First-principles data

We ran PBEsol on Ti substituting for Cu in cubic copper(I) tetracyanoborate [P-43m] (substituted fraction x = 1/4) (remark: doubtful) and found that its substitutional energy is -0.13 eV.
When Cu substituting for Rh (site 2 of 3) in orthorhombic AgAs3La2Rh4 [C222] (substituted fraction x = 1/12) is calculated with r2SCAN, the substitutional energy is 1.16 eV.
We ran r2SCAN on Cd substituting for Ge in GeS2 [I-42d] (1 in 10) and found that its substitutional energy is 2.41 eV.
When Ca substituting for Mn in Heusler MnCo2Si [Fm-3m] (1 in 8) is calculated with HSE06 (remark: doubtful: it includes the strain energy of another functional's geometry), the substitutional energy is 3.21 eV.
When Ge substituting for Al (site 2 of 2) in rhombohedral Al2AsB4N5 [R3] (substituted fraction x = 1/8) is calculated with HSE06 (remark: doubtful: it includes the strain energy of another functional's geometry), the substitutional energy is 5.34 eV.
We ran HSE06 on Al substituting for Hg (site 1 of 3) in orthorhombic Br2Hg5O4 [Ibam] (substituted fraction x = 1/20) and found that its substitutional energy is -5.49 eV.
We ran r2SCAN+SOC on Si substituting for Ga (site 4 of 5) in Ga5Al3N5P3 [P3m1] (1 in 15) and found that its substitutional energy is 0.35 eV.
When Zn substituting for Ga (site 2 of 4) in trigonal Ga4STe3 [P-3m1] (substituted fraction x = 1/24) is calculated with LDA (remark: doubtful: it includes the strain energy of another functional's geometry), the substitutional energy is 0.56 eV.
When Ti substituting for Bi in rhombohedral Al2BiLaO6 [R3] (substituted fraction x = 1/4) is calculated with PBEsol, the substitutional energy is -2.33 eV.
We ran PBEsol on vanadium substituting for Y (site 1 of 2) in cubic yttrium sesquioxide (substituted fraction x = 1/16) and found that its substitutional energy is 4.48 eV.
We ran PET-MAD-S 1.6 (machine-learned potential) on Cd substituting for In in tetragonal In2Ru [P4/mmm] (substituted fraction x = 1/16) and found that its substitutional energy is 0.49 eV.
We ran HSE06 on Hf substituting for Ca (next to 6 As and 6 Cu) in Ca3Cu2Ni2As4 [P-3m1] (1 in 9) and found that its substitutional energy is 1.32 eV.
When Ni substituting for Al in cubic Al2CMo3 [P4132] (substituted fraction x = 1/8) is calculated with WC (remark: doubtful: it includes the strain energy of another functional's geometry), the substitutional energy is -0.77 eV.
When Cd substituting for Ga (site 1 of 3) in La4Ga3Sn [Pmm2] (1 in 12) is calculated with r2SCAN+D3(BJ)-ATM, the substitutional energy is 0.99 eV.
We ran PBEsol on O substituting for N (site 2 of 2) in monoclinic iridium dinitride [P21/c] (substituted fraction x = 1/24) and found that its substitutional energy is -0.38 eV.
When In substituting for Sn in tetragonal Hg3Se4Sn [I-42m] (substituted fraction x = 1/4) is calculated with HSE06, the substitutional energy is -0.64 eV.
When Sb substituting for Si in orthorhombic barium orthothiosilicate [Ama2] (substituted fraction x = 1/4) is calculated with PBEsol, the substitutional energy is 2.62 eV.
We ran r2SCAN on Ru substituting for Co in tetragonal Al2CoNi2Pt [P4mm] (substituted fraction x = 1/4) and found that its substitutional energy is 0.16 eV.
We ran HSE06 on S substituting for N (next to 1 Hf and 5 Ti) in triclinic HfN4Ti5 [P-1] (substituted fraction x = 1/12) and found that its substitutional energy is 2.47 eV.
When Nb substituting for Al (6-fold site) in trigonal Al3Pt2 [P-3m1] (substituted fraction x = 1/18) is calculated with HSE06, the substitutional energy is 2.54 eV.
When S substituting for N (next to 1 In and 5 Sc) in tetragonal InN3Sc2 [P4/mmm] (substituted fraction x = 1/24) is calculated with r2SCAN+D3(BJ)-ATM, the substitutional energy is 1.21 eV.
When B substituting for Ga in tetragonal GaIn3N4 [P-4m2] (substituted fraction x = 1/8) is calculated with LDA (remark: doubtful: it includes the strain energy of another functional's geometry), the substitutional energy is 1.04 eV.
When N substituting for S (site 2 of 2) in SeS [P212121] (1 in 16) is calculated with r2SCAN+D3(BJ), the substitutional energy is 2.50 eV.
When As substituting for Si (3-fold site) in monoclinic Hf3Ni2Si4 [C2/m] (substituted fraction x = 1/12) is calculated with PET-OMat-S (machine-learned potential), the substitutional energy is 0.81 eV.